| Formula | Symmetry | Theory | Density of states at the Fermi level with spin-orbit coupling [per eV per atom] | Atomization energy per atom with SOC [eV per atom] |
|---|---|---|---|---|
| Ta4Nb3Co6 | R-3m | r²SCAN | 0.91 | 6.02 |